HSE06 run on ScTi2InC (P4/mmm) finished: lowest optical phonon at the zone centre (negative if imaginary) = 143.3 cm⁻¹
SevenNet-l3i5 (machine-learned potential) run on Hf2ZrMoN4 (Pmmm) finished: lowest optical phonon at the zone centre (negative if imaginary) = 26.09 cm⁻¹